C4H12Br6O4Ta2 (space group P-1) (-3% biaxial strain in the (001) plane) was studied in SevenNet-l3i5+D3(BJ) (machine-learned potential) (remark: doubtful: it relaxed to a cell whose proportions differ from the given one's by over 8%), where its E_strained − E_unstrained equals 2.774 meV atom⁻¹ and its average of the two in-plane principal stresses (tension taken as positive) equals -1.095 GPa.

Ni2WO6 (space group P-1) was studied in r²SCAN+U, where its atomic volume equals 12.0 Å³ per atom.

The neutral point defect V_Ru (site 1 of 3) in La-Ru-Co-Ga compound La₂Ru₃CoGa₄ (space group P4̄m2) (pure-element reservoirs, 30-atom supercell) was studied in HSE06 (remark: doubtful: it includes the strain energy of another functional's geometry), where its formation energy equals 0.63 eV.

Within r²SCAN, ScCu4ZnGa2 (space group R-3m) is found to have a reflectivity for light of wavelength 450 nm of 51 %, a reflectivity for light of wavelength 550 nm of 49 %, a reflectivity for light of wavelength 633 nm of 57 % and a reflectivity for light of wavelength 650 nm of 60 %.